{"compound": "LiSc2AuSn2", "space_group": "P-4m2, tetragonal", "method": "r2SCAN+rVV10", "unit cell volume (Z = 1) [Å³]": 129.7}
{"compound": "UTiO4", "space_group": "C2/c", "method": "r2SCAN meta-GGA", "unit cell volume (24 atoms) [Å³]": 291.6}
{"compound": "Ti3As4", "space_group": "Pnma, orthorhombic", "method": "r2SCAN meta-GGA", "unit cell volume (Z = 4) [Å³]": 516.2}
{"compound": "CaSnAs2", "space_group": "I-42d, tetragonal", "method": "DFT (PBEsol)", "unit cell volume (16 atoms) [Å³]": 455.1}
{"compound": "Cs2CuPbF6", "space_group": "Fm-3m, cubic", "method": "TM", "unit cell volume [Å³]": 709.3, "number of formula units Z": 4}
{"compound": "HfRuSb", "space_group": "F-43m, cubic", "method": "r2SCAN+rVV10", "unit cell volume [Å³]": 245.8, "number of formula units Z": 4}
{"compound": "Zr2MoGe2", "space_group": "P4/mbm, tetragonal", "method": "r2SCAN meta-GGA", "unit cell volume (Z = 2) [Å³]": 178.6, "volume per atom [Å³]": 17.86}
{"compound": "Sc9Tl2B16", "space_group": "P-6m2, hexagonal", "method": "r2SCAN meta-GGA", "unit cell volume [Å³]": 312.9, "number of atoms in the cell": 27}
{"compound": "NiZrWN4", "space_group": "P-1", "method": "r2SCAN meta-GGA", "unit cell volume [Å³]": 339.1, "number of atoms in the cell": 28}
{"compound": "Mg2HgTe3", "space_group": "Cc, monoclinic", "method": "HSE06 hybrid DFT", "unit cell volume (Z = 4) [Å³]": 822.7}
{"compound": "NbCo2Si2", "space_group": "I4/mmm", "method": "r2SCAN meta-GGA", "unit cell volume [Å³]": 125.7, "number of formula units Z": 2}
{"compound": "BeZnO2", "space_group": "P3m1, trigonal", "method": "DFT (PBE)", "unit cell volume (Z = 3) [Å³]": 115.4}